{"compound": "LaMg3Rh8", "space_group": "R3m", "method": "r2SCAN", "ε_2 at 3 eV excluding the intraband (Drude) term": 12, "ε_2 at 5 eV excluding the intraband (Drude) term": 7.2}
{"compound": "orthorhombic SnPd3Ti", "space_group": "Cmcm", "method": "r2SCAN", "⟨q_Bader⟩(Ti) [e]": 1.51, "⟨q_Bader⟩(Pd) [e]": -0.69, "⟨q_Bader⟩(Sn) [e]": 0.55}
{"compound": "Sc2Ta4Al3C3", "space_group": "C2/c", "method": "r2SCAN", "formation energy from the elements [eV per atom]": -0.67}
{"compound": "cubic PtPdNb6", "space_group": "Pm-3", "method": "r2SCAN", "bulk modulus B_0 [GPa]": 206}